DFT results

calcium metaborate (I-4) was studied in r²SCAN, where its cell volume (Z = 2) equals 132.2 Å³ and its volume per atom equals 9.440 Å³.

Within r²SCAN, Li6CaAmO6 (P-31c) is found to have a unit cell volume (28 atoms) of 305.5 Å³.

Within r²SCAN, Sr2YCu3O6 (P4/mmm) is found to have a unit cell volume (Z = 1) of 164.8 Å³.

ScZrAs2 (I4_1/amd) was studied in r²SCAN, where its cell volume V (16 atoms) equals 325.1 Å³.

PtSb2S4 (P2_1/m) was studied in HSE06+D3, where its unit-cell volume (Z = 2) equals 298.3 Å³.

NbW3S8 (P-6m2) was studied in LDA, where its cell volume V (12 atoms) equals 208.8 Å³.

Within r²SCAN, Cr2Pd8Si (Immm) is found to have a volume of the unit cell (Z = 2) of 330.2 Å³.

zirconium triselenide (Cmcm) was studied in r2SCAN+D3(BJ), where its cell volume V equals 389.4 Å³, its number of atoms in the cell equals 16 and its volume per atom equals 24.34 Å³.

Within r²SCAN, cubic BaCl2 (Fm-3m) is found to have a cell volume of 394.9 Å³ and a number of formula units Z of 4.

Within rev-vdW-DF2, GaB3N4 (Imm2) is found to have a volume of the conventional unit cell (Z = 2) of 168.0 Å³.

Within MS2, SrMgSe2 (R3m) is found to have a cell volume (hexagonal axes) of 302.4 Å³ and a number of formula units Z of 3.

M-yttrium tantalate (C2/c) was studied in r²SCAN, where its volume of the unit cell equals 294.3 Å³ and its number of atoms in the cell equals 24.

AgZn2GaS4 (C2) was studied in r²SCAN, where its unit cell volume equals 327.6 Å³ and its number of formula units Z equals 2.

Be4Ti5B8O26 (I-4) was studied in r2SCAN+U, where its cell volume V (Z = 2) equals 708.6 Å³ and its volume per atom equals 8.240 Å³.

Within LDA, InAlPAs (Pmm2) is found to have a unit cell volume of 93.45 Å³ and a number of formula units Z of 1.

Ba2AuSb (Fm-3m) was studied in r²SCAN, where its cell volume V equals 565.1 Å³ and its number of formula units Z equals 4.

2H-WS2 (P63/mmc) was studied in r2SCAN+D3(BJ), where its unit cell volume (Z = 2) equals 107.8 Å³.

Within PET-OMat-S (machine-learned potential), NaCl-type ytterbium monosulfide is found to have a unit cell volume (Z = 4) of 157.3 Å³.

CuB3Se5 (P1) was studied in r²SCAN, where its cell volume (9 atoms) equals 153.5 Å³.

Within r²SCAN, Cd2Zn3O5 (R3m) is found to have a cell volume V (hexagonal axes) of 403.0 Å³ and a number of formula units Z of 3.

Within HSE06, half-Heusler MnIrSn is found to have a unit cell volume (12 atoms) of 236.4 Å³.

Co2Ga4O9 (P-3c1) was studied in r2SCAN+U, where its conventional cell volume equals 278.1 Å³ and its number of atoms in the cell equals 30.

Within r²SCAN, Na2HgO2 (I4/mmm) is found to have a unit cell volume of 152.4 Å³, a number of formula units Z of 2 and a volume per atom of 15.24 Å³.

Within PBE, CuCdZn2O4 (P3m1) is found to have a volume of the conventional unit cell (Z = 1) of 106.4 Å³ and a volume per atom of 13.30 Å³.